Computed values

When Cs2BeSiO4 (C2, no. 5) is calculated with r2SCAN+rVV10, the net moment is 0.00 μB/formula unit.

When cesium zirconate (Cs2ZrO3) (Cmcm, no. 63) is calculated with PBE0, the total magnetic moment is 0.00 μB/formula unit.